HfTiN2 (space group P-6m2) by MACE-MPA-0 (machine-learned potential) => ΔEf -1.73 eV per atom
Be1 Fe1 Ir1 V1 (space group F-43m, cubic) by r2SCAN => ΔEf -0.40 eV per atom
Cs1 Pb1 (space group P4_2/nnm, tetragonal) by r2SCAN => ΔEf -0.22 eV per atom
Ge1 In1 Te3 (space group P-31m, trigonal) by r2SCAN+rVV10 => ΔEf -0.27 eV per atom
Ba1 O3 Sb1 (space group P-1, triclinic) by r2SCAN => ΔEf -2.21 eV per atom
N2 Ti1 Zr1 (space group R-3m, rhombohedral) by r2SCAN => ΔEf -1.89 eV per atom
Co1 P1 Th1 (space group Pnma, orthorhombic) by r2SCAN => ΔEf -0.95 eV per atom
Rb2 Se2 (space group P-62m, hexagonal) by r2SCAN+rVV10 => ΔEf -1.10 eV per atom